DFT results

Sr2LaNbO6 (I4/m) | SevenNet-l3i5 (machine-learned potential) | lowest optical phonon at the zone centre (negative if imaginary): -132.2 cm⁻¹
Sn2GeS4 (Cm) | r2SCAN+rVV10 | energy above hull: 85 meV/atom | cohesive energy: 3.72 eV/atom | density: 3.88 g/cm³ | formation energy with spin-orbit coupling: -0.381 eV/atom
La2Rh2Pd4B (P4/mmm) | r2SCAN meta-GGA | unscreened plasma energy of free electrons: 3.29 eV | least unscreened plasma energy over polarisations: 2.43 eV | lowest plasmon: 11.75 eV | sunlight absorbed by an opaque piece: 51 % | daylight through a 10 nm film: 16 % | width of hyperbolic range: 0.00 eV
AuSiAs (C2), at 600 K | r2SCAN meta-GGA | frequency below which heat is carried (50%): 45 cm-1 | frequency below which heat is carried (90%): 85 cm-1